tetragonal scheelite BVO
functional: r2SCAN
E_form: -2.09 eV atom⁻¹

KTlSrCl6 in P-31c
functional: r2SCAN+rVV10
E_form: -1.88 eV atom⁻¹